DFT results

C₁₀H₂I₂O₂S₂ (P2₁/c) | r²SCAN+D3(BJ) | shortest O–neighbor distance in the first coordination shell: 1.226 Å | longest O bond length in the first coordination shell: 1.226 Å